DFT results

Task: estimate the PET-MAD-S 1.6 (machine-learned potential) result for Cd2Cs2SPo2 in C2/m.
Answer: formation energy -0.92 eV/atom

Q: What does MACE-MPA-0 (machine-learned potential) give for AlNi2La2 in Immm?
A: The formation energy is -0.45 eV/atom.

Task: estimate the r2SCAN+U result for the random-alloy phase of MoxGe1−xO2 (x = 0.25) in P42/mnm.
Answer: formation energy -1.92 eV/atom

Q: What does PBEsol give for Sc3Lu2Ge3 in P63/mcm?
A: The formation energy is -0.83 eV/atom.

Q: What does r2SCAN give for CdPdNpO6 in P-31c?
A: The formation energy is -1.77 eV/atom.

Task: estimate the LDA result for Zn2ScNO2 in Cmc21 (remark: doubtful: it includes the strain energy of another functional's geometry).
Answer: formation energy -1.88 eV/atom

Task: estimate the rVV10 result for Cr2TaS6 in C2/m.
Answer: formation energy -0.87 eV/atom

Q: What does HSE06 give for K3Si3N5 in P-1?
A: The formation energy is -0.69 eV/atom.